[DFT (r2SCAN)] MnNi4Ga3 in R-3m, (0001) surface, ending in half a plane of Ga over Ni: local magnetic moment of the topmost Ni atoms = 0.27 μ_B, local magnetic moment of the topmost Mn atoms = 3.58 μ_B
[DFT (r2SCAN)] YCoGe in Pnma, (001) surface, ending in Y over Ge: local magnetic moment of the topmost Co atoms = 0.99 μ_B